Q: What does r2SCAN give for amorphous Co-Hf-B-Si (19 at.% Hf, 16 at.% B and 5 at.% Si, balance Co) (remark: a learned potential made the glass; this method failed its lab check)?
A: The vibrational thermal conductivity at room temperature is 0.58 W m-1 K-1.

Task: estimate the r2SCAN result for amorphous Co-Ni-Hf-Ta (27 at.% Ni, 16 at.% Hf and 8 at.% Ta, balance Co) (remark: a learned potential made the glass; this method failed its lab check).
Answer: vibrational thermal conductivity at room temperature 0.58 W m-1 K-1

Q: What does r2SCAN give for amorphous Fe-P (23 at.% P, balance Fe) (remark: a learned potential made the glass; this method failed its lab check)?
A: The vibrational thermal conductivity at room temperature is 0.84 W m-1 K-1.

Task: estimate the r2SCAN result for amorphous Fe55B25Co20 (remark: a learned potential made the glass; this method failed its lab check).
Answer: vibrational thermal conductivity at room temperature 0.85 W m-1 K-1